Task: estimate the PBE+D3(BJ) result for NbSSe (#160).
Answer: unit cell volume (hexagonal axes, 9 atoms) 177.1 Å³

Q: What does DFT-HSE06 give for CsGeSb (Cmc21)?
A: The unit cell volume is 436.8 Å³, the number of atoms in the cell is 12 and the volume per atom is 36.40 Å³.

Task: estimate the rMS-RPBEl result for SbB3P2As2 (#156).
Answer: unit cell volume 126.5 Å³, number of atoms in the cell 8 and volume per atom 15.81 Å³

Q: What does DFT-HSE06 give for AlZrSr2O6 (#225)?
A: The unit cell volume (Z = 4) is 496.5 Å³.

Q: What does DFT-r2SCAN give for Ca2CuO3 (Immm)?
A: The unit cell volume (12 atoms) is 149.9 Å³.

Q: What does DFT-r2SCAN give for Sn2AuBa8 (#12)?
A: The unit cell volume is 990.4 Å³ and the number of atoms in the cell is 22.

Task: estimate the r2SCAN+rVV10 result for BeZnTe2 (#33).
Answer: unit cell volume 401.3 Å³, number of formula units Z 4 and volume per atom 25.08 Å³

Task: estimate the DFT-r2SCAN result for Zr3Pd (Pm-3n).
Answer: unit cell volume 163.9 Å³, number of formula units Z 2 and volume per atom 20.49 Å³

Task: estimate the GFN1-xTB (tight binding) result for GeSi2 (Cm).
Answer: unit cell volume (24 atoms) 544.5 Å³ and volume per atom 22.69 Å³

Task: estimate the DFT-PBEsol result for Nb (#229).
Answer: unit cell volume (2 atoms) 34.98 Å³

Task: estimate the DFT-PBE result for KSbS2 (R-3m).
Answer: unit cell volume (hexagonal axes) 319.4 Å³ and number of formula units Z 3

Q: What does DFT-PBEsol give for TiSi2O6 (C222)?
A: The unit cell volume (Z = 2) is 283.4 Å³ and the volume per atom is 15.74 Å³.

Task: estimate the DFT-r2SCAN result for Pt5Sc3 (#65).
Answer: unit cell volume 267.2 Å³, number of atoms in the cell 16 and volume per atom 16.70 Å³

Task: estimate the DFT-r2SCAN result for EuSiF6 (R-3).
Answer: unit cell volume (hexagonal axes, Z = 3) 327.1 Å³

Task: estimate the DFT (LDA) result for V2Nb (#227).
Answer: unit cell volume (Z = 8) 346.3 Å³ and volume per atom 14.43 Å³

Q: What does PET-OMat-S (machine-learned potential) give for CsTlLi2Br4 (I-42m)?
A: The unit cell volume is 572.3 Å³ and the number of formula units Z is 2.